Simulation summary

Q: What does DFT-r2SCAN give for K4Er3ScO8 (R-3m)?
A: The effective hole mass parallel to the ab plane is 1.4 mₑ and the effective mass of holes in the c direction is 7.4 mₑ.

Q: What does DFT-r2SCAN give for CaSbO2Cl (Cmcm)?
A: The effective hole mass parallel to a is 0.80 mₑ and the effective mass of holes in the c direction is 5.3 mₑ.

Task: estimate the DFT-r2SCAN result for IrTa(PO4)3 (P1).
Answer: hole eff. mass (13° from [10−1]) 6.6 mₑ, hole effective mass at 12° from the b axis 8.8 mₑ and hole eff. mass (8° from [1−11]) 39 mₑ

Q: What does r2SCAN+rVV10 give for Tl3PmEr2Se6 (C2/m)?
A: The hole effective mass perpendicular to the ab plane is 0.16 mₑ, the effective hole mass parallel to a is 0.44 mₑ and the m_h* (∥ b) is 0.44 mₑ.

Q: What does r2SCAN+rVV10 give for C11H14N2OS (P-1)?
A: The effective hole mass at 25 degrees from the direction perpendicular to the a–c plane is 7.6 mₑ and the hole eff. mass (4° from [101]) is 15 mₑ.

Task: estimate the DFT-r2SCAN result for CaGa2As2O7 (R32).
Answer: effective hole mass parallel to the ab plane 4.5 mₑ and effective mass of holes in the c direction 2.9 mₑ

Q: What does r2SCAN+rVV10 give for Rb3KS2 (P-4m2)?
A: The effective hole mass parallel to the ab plane is 6.2 mₑ and the effective mass of holes in the c direction is 3.4 mₑ.

Q: What does r2SCAN+rVV10 give for C31H32BrN3O3 (P1)?
A: The effective hole mass parallel to a is 1.4 mₑ.

Task: estimate the r2SCAN+U+rVV10 result for Ti2BrCl3 (Pmn21).
Answer: effective hole mass parallel to a 6.0 mₑ and m_h* (∥ b) 7.4 mₑ

Q: What does r2SCAN+rVV10 give for C22H28N2NiO10 (P-1)?
A: The effective hole mass parallel to a is 4.1 mₑ.

Q: What does DFT-r2SCAN give for HgZnS2 (Pmc21)?
A: The effective hole mass parallel to a is 0.33 mₑ, the m_h* (∥ b) is 1.4 mₑ and the effective mass of holes in the c direction is 1.6 mₑ.

Q: What does r2SCAN+rVV10 give for RbIn2NpI6 (R3)?
A: The effective hole mass parallel to the ab plane is 0.81 mₑ and the effective mass of holes in the c direction is 1.4 mₑ.